Computed values

Within r2SCAN+rVV10, YbBr2 (Pbcn) is found to have an electric field gradient V_zz at Yb of -0.81 ×10²¹ V/m², an Yb-site field-gradient asymmetry parameter of 0.76, an electric field gradient V_zz at Br of -10.1 ×10²¹ V/m², a Br-site field-gradient asymmetry parameter of 0.63, an abs(C_Q) for Br of 75.7 MHz and a highest Br NQR frequency of 40.2 MHz.

RbAgMnTe2 (Cmme) was studied in r2SCAN+rVV10, where its electric field gradient V_zz at Rb equals 1.79 ×10²¹ V/m², its Rb-site field-gradient asymmetry parameter equals 0.22, its abs(C_Q) for Rb equals 5.77 MHz, its highest Rb NQR frequency equals 2.91 MHz, its electric field gradient V_zz at Ag equals -17.7 ×10²¹ V/m² and its Ag-site field-gradient asymmetry parameter equals 0.31.

CmTeF (P4/nmm) was studied in r2SCAN meta-GGA, where its electric field gradient V_zz at Te equals -3.60 ×10²¹ V/m², its Te-site field-gradient asymmetry parameter equals 0.05, its electric field gradient V_zz at F equals -0.50 ×10²¹ V/m² and its F-site field-gradient asymmetry parameter equals 0.00.

Within r2SCAN meta-GGA, Fe2AlGe (P4/mmm) is found to have an electric field gradient V_zz at Ge of 2.29 ×10²¹ V/m², a Ge-site field-gradient asymmetry parameter of 0.54, an abs(C_Q) for Ge of 10.9 MHz and a highest Ge NQR frequency of 1.77 MHz.

CuAg4Ga2 (Cmmm) was studied in r2SCAN meta-GGA, where its electric field gradient V_zz at Cu equals 1.21 ×10²¹ V/m², its Cu-site field-gradient asymmetry parameter equals 0.57, its abs(C_Q) for Cu equals 6.42 MHz, its highest Cu NQR frequency equals 3.37 MHz, its electric field gradient V_zz at Ga equals 3.01 ×10²¹ V/m² and its Ga-site field-gradient asymmetry parameter equals 0.56.

Cs2AcPu2O7 (I4/mmm) was studied in r2SCAN+U, where its electric field gradient V_zz at Cs equals 4.32 ×10²¹ V/m², its Cs-site field-gradient asymmetry parameter equals 0.01, its abs(C_Q) for Cs equals 0.358 MHz, its highest Cs NQR frequency equals 0.077 MHz, its electric field gradient V_zz at Ac equals 6.75 ×10²¹ V/m² and its Ac-site field-gradient asymmetry parameter equals 0.70.

BiScO3 (R-3) was studied in r2SCAN meta-GGA, where its electric field gradient V_zz at Bi equals -16.2 ×10²¹ V/m², its Bi-site field-gradient asymmetry parameter equals 0.00, its abs(C_Q) for Bi equals 165 MHz, its highest Bi NQR frequency equals 27.6 MHz, its electric field gradient V_zz at Sc equals 0.93 ×10²¹ V/m² and its Sc-site field-gradient asymmetry parameter equals 0.00.

Within r2SCAN meta-GGA, ScZnGaGe (Pmmm) is found to have an electric field gradient V_zz at Ge of 14.2 ×10²¹ V/m², a Ge-site field-gradient asymmetry parameter of 0.25, an abs(C_Q) for Ge of 67.3 MHz and a highest Ge NQR frequency of 11.2 MHz.

LaAuZnGa2 (I-4m2) was studied in r2SCAN meta-GGA, where its electric field gradient V_zz at La equals 3.54 ×10²¹ V/m², its La-site field-gradient asymmetry parameter equals 0.00, its abs(C_Q) for La equals 17.6 MHz, its highest La NQR frequency equals 3.77 MHz, its electric field gradient V_zz at Zn equals -2.86 ×10²¹ V/m² and its Zn-site field-gradient asymmetry parameter equals 0.00.

Within r2SCAN+U+rVV10, FeHCl4 (P2_1/m) is found to have an electric field gradient V_zz at Fe of -7.05 ×10²¹ V/m², a Fe-site field-gradient asymmetry parameter of 0.69, an electric field gradient V_zz at H of 2.54 ×10²¹ V/m², a H-site field-gradient asymmetry parameter of 0.02, an abs(C_Q) for H of 0.175 MHz and a highest H NQR frequency of 0.132 MHz.

FeCo2Pt8 (C2/m) was studied in r2SCAN meta-GGA, where its electric field gradient V_zz at Fe equals -1.07 ×10²¹ V/m², its electric field gradient V_zz at Co equals -4.72 ×10²¹ V/m², its abs(C_Q) for Co equals 47.9 MHz and its highest Co NQR frequency equals 10.2 MHz.

CaIr2Al9 (P6/mmm) was studied in r2SCAN meta-GGA, where its electric field gradient V_zz at Ca equals -0.89 ×10²¹ V/m², its Ca-site field-gradient asymmetry parameter equals 0.00, its abs(C_Q) for Ca equals 0.874 MHz and its highest Ca NQR frequency equals 0.187 MHz.

CsYP2S7 (P2_1/c) was studied in r2SCAN+rVV10, where its electric field gradient V_zz at Cs equals 3.59 ×10²¹ V/m², its Cs-site field-gradient asymmetry parameter equals 0.79, its abs(C_Q) for Cs equals 0.298 MHz, its highest Cs NQR frequency equals 0.060 MHz, its electric field gradient V_zz at Y equals -4.47 ×10²¹ V/m² and its Y-site field-gradient asymmetry parameter equals 0.33.

HfZrCSb (P-6m2) was studied in r2SCAN meta-GGA, where its electric field gradient V_zz at Hf equals 6.99 ×10²¹ V/m², its Hf-site field-gradient asymmetry parameter equals 0.00, its abs(C_Q) for Hf equals 570 MHz, its highest Hf NQR frequency equals 122 MHz, its electric field gradient V_zz at Zr equals 2.22 ×10²¹ V/m² and its Zr-site field-gradient asymmetry parameter equals 0.00.

Within r2SCAN+rVV10, FrSnAs (P6_3mc) is found to have an electric field gradient V_zz at Fr of -29.1 ×10²¹ V/m², a Fr-site field-gradient asymmetry parameter of 0.00, an electric field gradient V_zz at Sn of -15.3 ×10²¹ V/m², a Sn-site field-gradient asymmetry parameter of 0.00, an electric field gradient V_zz at As of -9.00 ×10²¹ V/m² and an As-site field-gradient asymmetry parameter of 0.00.

Within r2SCAN+rVV10, Ca8Bi5Sb (I-4) is found to have an electric field gradient V_zz at Sb of 5.00 ×10²¹ V/m², a Sb-site field-gradient asymmetry parameter of 0.00, an abs(C_Q) for Sb of 65.7 MHz and a highest Sb NQR frequency of 19.7 MHz.